According to r2SCAN, Ca2Au2Pb (P4/mbm) has an energy of formation of -0.77 eV per atom.
At the r2SCAN level, ScPtGaSi (Amm2) shows a mean Bader basin volume (Sc) of 11.0 Å³, a mean Bader basin volume (Pt) of 23.3 Å³, a mean Bader basin volume (Ga) of 15.2 Å³ and a mean Bader basin volume (Si) of 15.2 Å³.